Simulation summary

Within r²SCAN, Ba$_{2}$Ga$_{5}$Ge (Cmcm) is found to have a maximum ρλ over the transport axes of 48.0 ×10⁻¹⁶ Ω m².

Y2InSn (Amm2) was studied in r²SCAN, where its absorption cross section per unit volume of a small sphere in water from 400 to 700 nm equals 15 μm²/μm³ and its absorption cross section per unit volume of a small sphere in water from 700 to 1350 nm equals 7.9 μm²/μm³.

InGaTe$_{5}$ (I$\bar{4}$) was studied in r²SCAN, where its ΔH$_{f}$ equals -0.31 eV atom⁻¹.

LiTlMn2Cl6 (C2/c) was studied in r²SCAN+U+rVV10, where its V$_{zz}$(Li) equals -0.05 ×10²¹ V/m², its asymmetry parameter of the electric field gradient at Li equals 0.60, its magnitude of the Li quadrupole coupling constant equals 0.049 MHz, its highest ν$_{NQR}$(Li) equals 0.026 MHz, its V$_{zz}$(Tl) equals -8.34 ×10²¹ V/m² and its asymmetry parameter of the electric field gradient at Tl equals 0.72.

Within r²SCAN+rVV10 with HSE06 band edges, a Zn-on-Ba antisite in Ba$_{2}$ZnBi$_{2}$ (Ibam) (at the defect's most favorable μ limit) (remark: further charges may be stable) is found to have a defect formation energy ΔH$_{D}$,q (q = 0, E$_{F}$ = E$_{V}$) of 1.52 eV and a defect formation energy ΔH$_{D}$,q (q = -2, E$_{F}$ = E$_{V}$) of 1.90 eV.

Within r²SCAN, Y$_{4}$Zr$_{3}$O$_{12}$ (P1) (at 600 kelvin) is found to have a median free path ℓ of the phonons that carry heat of 12 nm, a median velocity of the phonons responsible for heat conduction of 3.8 km/s and a median phonon scattering time for heat-carrying modes of 2.6 ps.

Within a dielectric-dependent hybrid + spin-orbit coupling, the junction between LaAl$_{x}$Lu$_{1-x}$O$_{3}$ (x = 0.75) and LaGaO$_{3}$ on a (001) SrTiO$_{3}$ substrate (remark: this method failed a lab check: barrier for electrons) is found to have a conduction band lineup (second layer measured from the first layer) of -0.596 eV.

A S-site vacancy in CaB$_{4}$S$_{7}$ (Pmn2$_{1}$) (Wyckoff site 4b, x = 0.12, y = 0.33, z = 0.47) was studied in DD-RSH-CAM (remark: further charges may be stable), where its (2+/0) CTL above the VBM equals 2.39 eV, its (2+/0) CTL below the CBM equals 1.79 eV, its (0/-) CTL above the VBM equals 2.51 eV, its (0/-) CTL below the CBM equals 1.67 eV, its (-/2-) CTL above the VBM equals 2.84 eV and its (-/2-) CTL below the CBM equals 1.34 eV.

Within r²SCAN shifted to the HSE06 gap, Co$_{2}$Sn$_{3}$Te$_{3}$ (R$\bar{3}$) is found to have a long-wavelength refractive index of 4.39, an optical dielectric constant of 19.3, a n(589 nm) of 5.61, a static electronic birefringence of 0.034, a birefringence at a wavelength of 589 nm of 0.080 and a direct absorption onset at α = 1 μm⁻¹ of 1.19 eV.

Mg$_{2}$SeIBr (C2/m) was studied in PET-OMAD-S+D3(BJ) (machine-learned potential), where its ΔH$_{f}$ equals -1.47 eV atom⁻¹.

Within r²SCAN+U+rVV10, KPbMnCl5 (C2/c) is found to have a V$_{zz}$(Mn) of 1.75 ×10²¹ V/m², an asymmetry parameter of the electric field gradient at Mn of 0.38, a magnitude of the Mn quadrupole coupling constant of 13.9 MHz and a highest ν$_{NQR}$(Mn) of 4.07 MHz.

Within r²SCAN, SrMo2O5 (Cm) is found to have a ΔH$_{f}$ of -2.40 eV atom⁻¹.

CaCuSi$_{2}$ (P2$_{1}$/m) was studied in r²SCAN, where its interband part of Im ε(ω) at a photon energy of 0.5 eV equals 15, its interband part of Im ε(ω) at a photon energy of 0.75 eV equals 26, its interband part of Im ε(ω) at a photon energy of 1 eV equals 27, its interband part of Im ε(ω) at a photon energy of 1.25 eV equals 18, its interband part of Im ε(ω) at a photon energy of 1.5 eV equals 15 and its interband part of Im ε(ω) at a photon energy of 2 eV equals 15.

Within r²SCAN, NiCuAu$_{6}$ (I4/mmm) is found to have an average interband dielectric loss factor ε″ over the 800–2500 nm band of 28.

CaVF$_{4}$ (I4$_{1}$md) (at 300 kelvin) was studied in r²SCAN+U, where its frequency at 50% cumulative lattice thermal conductivity for 100 nm grains equals 94 cm⁻¹ and its frequency at 90% cumulative lattice thermal conductivity for 100 nm grains equals 226 cm⁻¹.

La$_{4}$Co$_{3}$RuSi$_{4}$ (P$\bar{4}$m2) was studied in r²SCAN, where its density of states at the Fermi level equals 0.36 per eV per atom.

Within r²SCAN+rVV10, the WTeS/MoTeSe vdW heterojunction is found to have an areal binding energy of 17.66 meV Å⁻², an interlayer distance d of 3.424 angstrom and an interface dipole Δ of 0.034 eV.

GeV$_{4}$Se$_{8}$ (I$\bar{4}$m2) was studied in HSE06, where its calculated band gap equals 0.00 eV.

Within HSE06 + spin-orbit coupling, negative charge carriers (e⁻) in ordered Ge$_{0.4375}$Si$_{0.5625}$ (P1) is found to have a largest ratio of power factor to scattering time at 300 K of 15 ×10¹⁰ W/(m K² s), a largest ratio of power factor to scattering time at 600 K of 35 ×10¹⁰ W/(m K² s) and a largest ratio of power factor to scattering time at 900 K of 65 ×10¹⁰ W/(m K² s).

Within r²SCAN+rVV10, Na2Ti(OH)6 (R-3) is found to have a valence-band hole effective mass within the ab plane of 10 mₑ and a hole mass parallel to the c-axis of 8.4 mₑ.

Within r²SCAN, MnFe14Ga (Cmmm) is found to have a Fe–Fe nearest-neighbor distance of 2.44 angstrom, a distance between the nearest iron and gallium atoms of 2.50 angstrom and a distance between the nearest manganese and iron atoms of 2.50 angstrom.

La$_{2}$In$_{8}$Al (P4/mmm) was studied in r²SCAN, where its per-atom electron population of the occupied La(5d) states equals 2.4, its mean energy of the filled lanthanum 5d states measured from the Fermi level equals -2.34 eV, its per-atom electron population of the occupied La(4f) states equals 0.2, its mean energy of the filled lanthanum 4f states measured from the Fermi level equals -1.14 eV, its per-atom electron population of the occupied In(5s) states equals 1.2 and its mean energy of the filled indium 5s states measured from the Fermi level equals -5.17 eV.

Ca$_{5}$Al$_{2}$Sb$_{6}$ (Pbam) was studied in r²SCAN + spin-orbit coupling (remark: The undoped crystal's own electrons and holes change the coefficient by 10 μV/K or more up to 10¹⁹ per cm³ at 600 K and up to 10²⁰ at 900 K, and the second set's often at heavier doping and lower temperature too. Those values hang on the gap, and on giving electrons and holes the same relaxation time. r2SCAN usually makes a gap too narrow. HSE06 gives these bands a gap of 0.55 eV), where its intrinsic S at 300 K equals -50 μV K⁻¹ and its intrinsic S at 900 K equals 32 μV K⁻¹.

Within r²SCAN, Na3BiSiO4(CO3) (P21/m) is found to have a V$_{zz}$(C) of 4.11 ×10²¹ V/m² and an asymmetry parameter of the electric field gradient at C of 0.10.